Computed values

Task: estimate the HSEsol result for the (100) face of IrPt3 [P4/nmm, #129] (5.5 Å thick film).
Answer: E_vac − E_F 5.79 eV

Task: estimate the r2SCAN result for the (100) face of V6MnGa [Pm-3, #200] (top layer a half layer of V, then V2Mn).
Answer: E_vac − E_F 4.21 eV

Q: What does r2SCAN give for the (001) face of Y3Cu11 [Immm, #71]?
A: The E_vac − E_F is 3.39 eV.